Calculated properties

Q: What does r2SCAN+U give for Ba2NiSeO6 (P63mc)?
A: The total spin moment is 0.00 μB per formula unit.

Task: estimate the r2SCAN+rVV10 result for AgGa2HO4 (R-3m).
Answer: total spin moment 0.00 μB/formula unit

Task: estimate the r2SCAN result for Ra2IrO5 (P4/mmm).
Answer: magnetic moment 0.00 μB/formula unit

Task: estimate the r2SCAN result for Ga3Ni4 (R-3).
Answer: total spin moment per formula unit 0.00 μB